Calculated properties

Crystal, Symmetry, System, Functional, Result
O1-nickel(IV) oxide, "P-3m1, trigonal", "+1.6% strain along the [1-100] axis, no transverse cell relaxation", HSE06+D3, minimum optical phonon frequency ω_min at the Γ point (imaginary modes negative) 567.2 cm^-1
Hf3NiCu2, "Cmmm, orthorhombic", -, r2SCAN, width of the energy range where the principal components of Re ε differ in sign 0.00 eV; average interband dielectric loss factor ε″ over the 800–2500 nm band 35
Y3Cu2Zn9, "Immm, orthorhombic", -, r2SCAN, volume-normalised absorption cross-section of a small spherical particle in water over 400–700 nm 21 μm²/μm³; volume-normalised absorption cross-section of a small spherical particle in water over 700–1350 nm 4.0 μm²/μm³
ordered CaPd2Sn1.5Ge0.5, "P-4m2, tetragonal", -, r2SCAN, stiffness matrix element C11 107 GPa; stiffness matrix element C12 60.3 GPa; stiffness matrix element C13 86.6 GPa; stiffness matrix element C33 119 GPa; stiffness matrix element C44 16.6 GPa; stiffness matrix element C66 16.5 GPa
Ti4CAs2N, "P-3m1, trigonal", -, r2SCAN, stiffness matrix element C11 272 GPa; stiffness matrix element C12 136 GPa; stiffness matrix element C13 135 GPa; stiffness matrix element C33 330 GPa; stiffness matrix element C44 161 GPa; stiffness matrix element C14 -1.0 GPa
Mn2Co3, "R-3m, rhombohedral", -, PBEsol, magnetization M 1.87 μ_B/atom
ScZr2Ge2, "P4/mbm, tetragonal", -, r2SCAN, average interband dielectric loss factor ε″ over the 800–2500 nm band 30
AgPt3O6, Cmmm, -, r2SCAN, stiffness matrix element C11 360 GPa; stiffness matrix element C12 186 GPa; stiffness matrix element C13 134 GPa; stiffness matrix element C22 330 GPa; stiffness matrix element C23 166 GPa; stiffness matrix element C33 288 GPa